Computed values

With r²SCAN, we obtain for VPdAu (I4mm) a 400–700 nm absorption cross section per volume of a sphere in water in the small-particle limit of 12 μm²/μm³ and a 700–1350 nm absorption cross section per volume of a sphere in water in the small-particle limit of 4.3 μm²/μm³. With r2SCAN+U+rVV10 shifted to the HSE06 gap, we obtain for K2Ni(CO3)2·4H2O (P21/c) a refractive index at 589 nm for light polarized almost perpendicular to the bc plane of 1.53, a refractive index n$_b$ at 589 nm of 1.56 and a refractive index at 589 nm at 7° to the c axis of 1.60. Calculations on Ba3Ca2Bi3 (P63/mcm) with r2SCAN+rVV10 yield a mean atomic volume of 39 A^3/atom. Calculations on a-La$_{0.41}$Si$_{0.4}$Zr$_{0.19}$O$_{1.795}$ with r²SCAN (remark: a learned potential made the glass) yield an ε$_s$ of 16.856. Calculations on ScGa on InP(001) with r²SCAN yield a specific interface energy γ$_i$ of -0.33 J/m^2. With r²SCAN, we obtain for Cu2OSe (Cmcm) a ΔH$_f$ of -0.4 eV/atom. Calculations on the $\mathrm{In_{Al}}$ defect (next to 2 P and 2 Sb) in Ga$_4$Al$_2$P$_3$Sb$_3$ (Cm) (sublattice concentration 1/6) with PET-OMAD-S (machine-learned potential) yield a substitution energy E$_{sub}$ of 0.3 eV. With r2SCAN+rVV10, we obtain for K$_3$YI$_6$ (R$\bar{3}$) a mean atoms-in-molecules (AIM) charge on K of 0.84 e, a mean atoms-in-molecules (AIM) charge on Y of 1.99 e and a mean atoms-in-molecules (AIM) charge on I of -0.75 e. With HSE06, we obtain for Pd$_2$Te (Pnma) a calculated E$_{gap}$ with SO coupling of 0.00 eV. Calculations on Sc4HfN4 (R-3m) with r²SCAN yield a shear modulus G of 96 GPa and a Young's modulus E of 240 GPa. With AM05, we obtain for TiTaW$_2$Mo$_4$ (P4/mmm) a density of states within about 0.2 eV of the Fermi energy of 0.555 states/eV per atom. Calculations on RuB$_2$ (Pnma) with HSE06 yield a calculated smallest direct band-gap energy E$_g$,dir of 1.03 eV.